First-principles data

Q: What does r2SCAN + SOC give for spinel Ni2CoS4?
A: The spin magnetisation is 0.08 T.